| compound | symmetry | functional | E_f [eV per atom] | measured |
|---|---|---|---|---|
| NdN | Fm-3m | r2SCANh | -1.61 | formation enthalpy = -327 kJ/mol (rock salt) |
| Sr2As2S5 | Pca21, No. 29 | DFT-r2SCAN | -1.21 | - |
| Si3GeS4Se4 | Imm2, No. 44 | HSE06+D3(BJ) | -0.59 | - |
| C4N5S3 | P21/c, No. 14 | r2SCAN+rVV10 | 0.28 | - |
| CsCaIBr2 | I4/mcm | r2SCAN+rVV10 | -2.12 | - |
| dicobalt germanide | Pnma, No. 62 | DFT-r2SCAN | 0.01 | - |
| V5Pt | C2/m, No. 12 | PET-OMat-S (machine-learned potential) | -0.27 | - |
| LuGa3Al2P6 | P3m1, No. 156 | rSCAN | -0.66 | - |